r2SCAN+rVV10 and r2SCAN predicts that γ-O$_{2}$Se has a peak center of the strongest Raman line of 891 1/cm, an area percentage of the strongest Raman peak of 21, a scattering efficiency of the strongest Raman-active phonon of 570 ×10⁻⁹ per cm per sr, a sum of the scattering efficiencies of all Raman lines of 2700 ×10⁻⁹ per cm per sr and an average ion-clamped dielectric constant of 3.98.
r2SCAN predicts that CaAs2O6 (P-31m) has a peak center of the strongest Raman line of 746 1/cm, an area percentage of the strongest Raman peak of 81, a scattering efficiency of the strongest Raman-active phonon of 230 ×10⁻⁹ per cm per sr, a sum of the scattering efficiencies of all Raman lines of 280 ×10⁻⁹ per cm per sr and an average ion-clamped dielectric constant of 3.35.
r2SCAN predicts that MgZn2O3 (Imm2) has a peak center of the strongest Raman line of 168 1/cm, an area percentage of the strongest Raman peak of 35, a scattering efficiency of the strongest Raman-active phonon of 11 ×10⁻⁹ per cm per sr, a sum of the scattering efficiencies of all Raman lines of 31 ×10⁻⁹ per cm per sr and an average ion-clamped dielectric constant of 3.70.
r2SCAN+rVV10 and r2SCAN predicts that trigonal Mg$_{2}$SeTe (P3m1) has a peak center of the strongest Raman line of 238 1/cm, an area percentage of the strongest Raman peak of 41, a scattering efficiency of the strongest Raman-active phonon of 67 ×10⁻⁹ per cm per sr, a sum of the scattering efficiencies of all Raman lines of 170 ×10⁻⁹ per cm per sr and an average ion-clamped dielectric constant of 4.67.
r2SCAN+rVV10 and r2SCAN gives triclinic Au$_{2}$BaS$_{3}$SeSi (P1) a peak center of the strongest Raman line of 52 1/cm, an area percentage of the strongest Raman peak of 34, a scattering efficiency of the strongest Raman-active phonon of 2000 ×10⁻⁹ per cm per sr, a sum of the scattering efficiencies of all Raman lines of 6000 ×10⁻⁹ per cm per sr and an average ion-clamped dielectric constant of 6.16.
r2SCAN+rVV10 and r2SCAN predicts that orthorhombic BiIO$_{4}$ (Pca2$_{1}$) has a peak center of the strongest Raman line of 653 1/cm, an area percentage of the strongest Raman peak of 12, a scattering efficiency of the strongest Raman-active phonon of 790 ×10⁻⁹ per cm per sr, a sum of the scattering efficiencies of all Raman lines of 6400 ×10⁻⁹ per cm per sr and an average ion-clamped dielectric constant of 5.34.
r2SCAN+rVV10 and r2SCAN gives In3AsTeSe2 (Cm) a peak center of the strongest Raman line of 74 1/cm, an area percentage of the strongest Raman peak of 29, a scattering efficiency of the strongest Raman-active phonon of 5300 ×10⁻⁹ per cm per sr, a sum of the scattering efficiencies of all Raman lines of 19000 ×10⁻⁹ per cm per sr and an average ion-clamped dielectric constant of 8.40.
r2SCAN+rVV10 and r2SCAN gives orthorhombic Cd$_{4}$STe$_{3}$ (Pmm2) a peak center of the strongest Raman line of 100 1/cm, an area percentage of the strongest Raman peak of 24, a scattering efficiency of the strongest Raman-active phonon of 320 ×10⁻⁹ per cm per sr, a sum of the scattering efficiencies of all Raman lines of 1400 ×10⁻⁹ per cm per sr and an average ion-clamped dielectric constant of 7.15.
r2SCAN gives CuAl3As2Se2 (P-4m2) a peak center of the strongest Raman line of 135 1/cm, an area percentage of the strongest Raman peak of 37, a scattering efficiency of the strongest Raman-active phonon of 1100 ×10⁻⁹ per cm per sr, a sum of the scattering efficiencies of all Raman lines of 2800 ×10⁻⁹ per cm per sr and an average ion-clamped dielectric constant of 7.59.
r2SCAN gives MgZnS2 (Pmc21) a peak center of the strongest Raman line of 68 1/cm, an area percentage of the strongest Raman peak of 25, a scattering efficiency of the strongest Raman-active phonon of 15 ×10⁻⁹ per cm per sr, a sum of the scattering efficiencies of all Raman lines of 59 ×10⁻⁹ per cm per sr and an average ion-clamped dielectric constant of 4.50.
r2SCAN gives orthorhombic AlP$_{3}$Si (Pnma) a peak center of the strongest Raman line of 342 1/cm, an area percentage of the strongest Raman peak of 18, a scattering efficiency of the strongest Raman-active phonon of 1500 ×10⁻⁹ per cm per sr, a sum of the scattering efficiencies of all Raman lines of 8500 ×10⁻⁹ per cm per sr and an average ion-clamped dielectric constant of 11.96.
r2SCAN+rVV10 and r2SCAN gives trigonal S (P3$_{2}$21) a peak center of the strongest Raman line of 482 1/cm, an area percentage of the strongest Raman peak of 30, a scattering efficiency of the strongest Raman-active phonon of 1100 ×10⁻⁹ per cm per sr, a sum of the scattering efficiencies of all Raman lines of 3600 ×10⁻⁹ per cm per sr and an average ion-clamped dielectric constant of 5.49.
r2SCAN gives Sr2YInS5 (Cmc21) a peak center of the strongest Raman line of 349 1/cm, an area percentage of the strongest Raman peak of 20, a scattering efficiency of the strongest Raman-active phonon of 400 ×10⁻⁹ per cm per sr, a sum of the scattering efficiencies of all Raman lines of 2000 ×10⁻⁹ per cm per sr and an average ion-clamped dielectric constant of 5.48.
r2SCAN predicts that LaWN3 (R3c) has a peak center of the strongest Raman line of 336 1/cm, an area percentage of the strongest Raman peak of 26, a scattering efficiency of the strongest Raman-active phonon of 17000 ×10⁻⁹ per cm per sr, a sum of the scattering efficiencies of all Raman lines of 64000 ×10⁻⁹ per cm per sr and an average ion-clamped dielectric constant of 11.48.
r2SCAN+rVV10 and r2SCAN predicts that monoclinic InPS$_{2}$Se$_{2}$ (C2) has a peak center of the strongest Raman line of 180 1/cm, an area percentage of the strongest Raman peak of 37, a scattering efficiency of the strongest Raman-active phonon of 3400 ×10⁻⁹ per cm per sr, a sum of the scattering efficiencies of all Raman lines of 9100 ×10⁻⁹ per cm per sr and an average ion-clamped dielectric constant of 5.95.
r2SCAN gives trigonal Ba$_{3}$MgNbO$_{9}$Ta (P3m1) a peak center of the strongest Raman line of 784 1/cm, an area percentage of the strongest Raman peak of 45, a scattering efficiency of the strongest Raman-active phonon of 280 ×10⁻⁹ per cm per sr, a sum of the scattering efficiencies of all Raman lines of 610 ×10⁻⁹ per cm per sr and an average ion-clamped dielectric constant of 4.37.
r2SCAN+rVV10 and r2SCAN predicts that monoclinic Cd$_{2}$SeTe$_{3}$Zn$_{2}$ (C2) has a peak center of the strongest Raman line of 57 1/cm, an area percentage of the strongest Raman peak of 40, a scattering efficiency of the strongest Raman-active phonon of 400 ×10⁻⁹ per cm per sr, a sum of the scattering efficiencies of all Raman lines of 1000 ×10⁻⁹ per cm per sr and an average ion-clamped dielectric constant of 7.46.
r2SCAN gives K5Nb(CN)8 (I-4) a peak center of the strongest Raman line of 2150 1/cm, an area percentage of the strongest Raman peak of 18, a scattering efficiency of the strongest Raman-active phonon of 250 ×10⁻⁹ per cm per sr, a sum of the scattering efficiencies of all Raman lines of 1400 ×10⁻⁹ per cm per sr and an average ion-clamped dielectric constant of 2.88.
r2SCAN predicts that pseudowollastonite-type GeO$_{3}$Sr (C2/c) has a peak center of the strongest Raman line of 807 1/cm, an area percentage of the strongest Raman peak of 32, a scattering efficiency of the strongest Raman-active phonon of 95 ×10⁻⁹ per cm per sr, a sum of the scattering efficiencies of all Raman lines of 300 ×10⁻⁹ per cm per sr and an average ion-clamped dielectric constant of 2.88.
r2SCAN gives trigonal F$_{7}$LaSr$_{2}$ (P3m1) a peak center of the strongest Raman line of 398 1/cm, an area percentage of the strongest Raman peak of 16, a scattering efficiency of the strongest Raman-active phonon of 6.3 ×10⁻⁹ per cm per sr, a sum of the scattering efficiencies of all Raman lines of 40 ×10⁻⁹ per cm per sr and an average ion-clamped dielectric constant of 2.42.
r2SCAN gives NZP-type O$_{24}$P$_{6}$SrTi$_{4}$ a peak center of the strongest Raman line of 1000 1/cm, an area percentage of the strongest Raman peak of 12, a scattering efficiency of the strongest Raman-active phonon of 170 ×10⁻⁹ per cm per sr, a sum of the scattering efficiencies of all Raman lines of 1400 ×10⁻⁹ per cm per sr and an average ion-clamped dielectric constant of 3.57.
r2SCAN+rVV10 and r2SCAN gives trigonal Mo$_{3}$S$_{4}$Se$_{2}$ (P3m1) a peak center of the strongest Raman line of 247 1/cm, an area percentage of the strongest Raman peak of 35, a scattering efficiency of the strongest Raman-active phonon of 1600 ×10⁻⁹ per cm per sr, a sum of the scattering efficiencies of all Raman lines of 4600 ×10⁻⁹ per cm per sr and an average ion-clamped dielectric constant of 11.65.
r2SCAN gives hexagonal BiO$_{19}$Ta$_{7}$ (P$\bar{6}$c2) a peak center of the strongest Raman line of 90 1/cm, an area percentage of the strongest Raman peak of 20, a scattering efficiency of the strongest Raman-active phonon of 410 ×10⁻⁹ per cm per sr, a sum of the scattering efficiencies of all Raman lines of 2000 ×10⁻⁹ per cm per sr and an average ion-clamped dielectric constant of 5.46.
r2SCAN+rVV10 and r2SCAN gives orthorhombic Br$_{4}$InNa (P2$_{1}$2$_{1}$2$_{1}$) a peak center of the strongest Raman line of 188 1/cm, an area percentage of the strongest Raman peak of 43, a scattering efficiency of the strongest Raman-active phonon of 590 ×10⁻⁹ per cm per sr, a sum of the scattering efficiencies of all Raman lines of 1400 ×10⁻⁹ per cm per sr and an average ion-clamped dielectric constant of 3.24.
r2SCAN predicts that tetragonal InLa$_{5}$S$_{8}$ (I$\bar{4}$) has a peak center of the strongest Raman line of 240 1/cm, an area percentage of the strongest Raman peak of 30, a scattering efficiency of the strongest Raman-active phonon of 2100 ×10⁻⁹ per cm per sr, a sum of the scattering efficiencies of all Raman lines of 7100 ×10⁻⁹ per cm per sr and an average ion-clamped dielectric constant of 8.24.
r2SCAN predicts that monoclinic I$_{2}$O$_{6}$Zn (P2$_{1}$) has a peak center of the strongest Raman line of 768 1/cm, an area percentage of the strongest Raman peak of 28, a scattering efficiency of the strongest Raman-active phonon of 870 ×10⁻⁹ per cm per sr, a sum of the scattering efficiencies of all Raman lines of 3100 ×10⁻⁹ per cm per sr and an average ion-clamped dielectric constant of 3.88.
r2SCAN+rVV10 and r2SCAN predicts that tetragonal AuCsO (I4/mmm) has a peak center of the strongest Raman line of 82 1/cm, an area percentage of the strongest Raman peak of 38, a scattering efficiency of the strongest Raman-active phonon of 250 ×10⁻⁹ per cm per sr, a sum of the scattering efficiencies of all Raman lines of 650 ×10⁻⁹ per cm per sr and an average ion-clamped dielectric constant of 3.88.
r2SCAN predicts that orthorhombic Cs$_{2}$LiO$_{4}$P (Cmc2$_{1}$) has a peak center of the strongest Raman line of 917 1/cm, an area percentage of the strongest Raman peak of 34, a scattering efficiency of the strongest Raman-active phonon of 31 ×10⁻⁹ per cm per sr, a sum of the scattering efficiencies of all Raman lines of 91 ×10⁻⁹ per cm per sr and an average ion-clamped dielectric constant of 2.65.
r2SCAN gives orthorhombic GePtSe (Pca2$_{1}$) a peak center of the strongest Raman line of 225 1/cm, an area percentage of the strongest Raman peak of 11, a scattering efficiency of the strongest Raman-active phonon of 1500 ×10⁻⁹ per cm per sr, a sum of the scattering efficiencies of all Raman lines of 14000 ×10⁻⁹ per cm per sr and an average ion-clamped dielectric constant of 19.15.
r2SCAN gives pyrochlore O$_{7}$Pt$_{2}$Y$_{2}$ a peak center of the strongest Raman line of 521 1/cm, an area percentage of the strongest Raman peak of 56, a scattering efficiency of the strongest Raman-active phonon of 600 ×10⁻⁹ per cm per sr, a sum of the scattering efficiencies of all Raman lines of 1100 ×10⁻⁹ per cm per sr and an average ion-clamped dielectric constant of 6.37.